When rhombohedral Mg2Zn3Al (space group R-3m) ((0001) plane strained biaxially by +0.8%) is calculated with DFT-r2SCAN, the computed energy gap is 0.00 eV.
When trigonal Li3SmBi2 (space group P-3m1) is calculated with DFT-r2SCAN, the enthalpy of formation is -0.83 eV per atom.
We ran r²SCAN+U on orthorhombic NiTaO(PO4)2 (space group Pnma) and found that its net magnetization is 0.00 μB/atom.
When monoclinic MoNi (space group P21/m) is calculated with DFT-r2SCAN, the EFG Vzz (Mo) is 5.03 ×10²¹ V/m², the quadrupole asymmetry parameter for molybdenum is 0.81, the absolute value of the nuclear quadrupole coupling constant of molybdenum is 2.68 MHz, the max. NQR freq. (Mo) is 0.731 MHz, the EFG Vzz (Ni) is -0.62 ×10²¹ V/m² and the quadrupole asymmetry parameter for nickel is 0.95.
When monoclinic chromium(VI) oxide (space group P21/c) is calculated with r²SCAN+rVV10, the distance to the convex hull is 78 meV per atom, the atomization energy per atom is 4.70 eV per atom and the density is 2.91 g/cm3. Experimentally, CrO3 (Ama2) has a cohesive energy of 1733.6 kJ/mol, or 4.4919 eV per atom (298 K). Experimentally, CrO3 (orthorhombic, Ama2) has a density of 2.82 g/cm³ (X-ray).
When monoclinic RbSnS2F (space group P21/m) is calculated with WC, the average electron effective mass is 0.58 m_0.
When tetragonal iron indium selenide (space group I-42m) is calculated with DFT-PBEsol, the density of electronic states g(E) within roughly 0.2 eV on either side of the Fermi level is 0.384 states/eV per atom, the spin polarisation of the electronic states near the Fermi level is -99.66 % and the maximum local spin moment is 3.179 Bohr magnetons.
We ran DFT-r2SCAN on ZrTi2C2 (space group R-3m) and found that its average net Bader charge per Zr atom is 1.86 e, its average net Bader charge per Ti atom is 1.15 e and its average net Bader charge per C atom is -2.08 e.